compound & case & theory & remark & result \\
\hline
non-crystalline W$_{0.25}$O$_{0.75}$ & interstitial Ag atom, averaged over sites, Fermi level at top of valence band, silver in equilibrium with its fcc metal & r2SCAN & the same calculation in HSE06 failed its lab check; a learned potential made the glass & ΔE$_{f}$ (charge state +2) -2.74 eV; ΔE$_{f}$ (charge state +1) -2.18 eV; ΔE$_{f}$ (charge state 0) 0.35 eV; ΔE$_{f}$ (charge state -1) 3.08 eV \\
non-crystalline Ge$_{0.3333}$O$_{0.6667}$ & interstitial Cl atom, average over sites, Fermi level at the valence band maximum, referenced to the Cl$_{2}$ molecule & r2SCAN & the same calculation in HSE06 failed its lab check; a learned potential made the glass & ΔE$_{f}$ (charge state +1) -0.33 eV; ΔE$_{f}$ (charge state 0) 0.81 eV; ΔE$_{f}$ (charge state -1) 2.15 eV \\
non-crystalline Al$_{0.4}$O$_{0.6}$ & Sc dopant on an Al site, averaged over sites, E$_{F}$ = E$_{VBM}$, μ_Sc from hcp Sc and μ_Al from fcc Al & r2SCAN & the same calculation in HSE06 failed its lab check; a learned potential made the glass & ΔE$_{f}$ (charge state +1) -0.13 eV; ΔE$_{f}$ (charge state 0) -0.24 eV; ΔE$_{f}$ (charge state -1) 4.45 eV \\
non-crystalline Sc$_{0.4}$O$_{0.6}$ & Ti dopant on a Sc site, site-averaged, E$_{F}$ = E$_{VBM}$, chemical potentials referenced to ω-Ti and hcp Sc & r2SCAN & the same calculation in HSE06 failed its lab check; a learned potential made the glass & ΔE$_{f}$ (charge state +1) -1.39 eV; ΔE$_{f}$ (charge state 0) 1.77 eV; ΔE$_{f}$ (charge state -1) 5.78 eV \\
non-crystalline In$_{0.4}$O$_{0.6}$ & interstitial O, average over sites, Fermi level at the valence band maximum, referenced to the O$_{2}$ molecule & HSE06 & this method failed its lab check; a learned potential made the glass & ΔE$_{f}$ (charge state +1) -0.17 eV; ΔE$_{f}$ (charge state 0) 0.63 eV; ΔE$_{f}$ (charge state -1) 3.23 eV; ΔE$_{f}$ (charge state -2) 4.73 eV \\
CaO & neutral O-site vacancy, rock-salt, neutral charge state & RPA+ on r²SCAN's orbitals & this method missed its lab check & formation energy relative to ½ O$_{2}$(g) 7.22 eV \\